Compound  Symmetry  Method  Undoped carriers of each sign (900 K) [per cm³]
Rb2TeSe4  C2/m  HSE06 with spin–orbit coupling  1.1e+16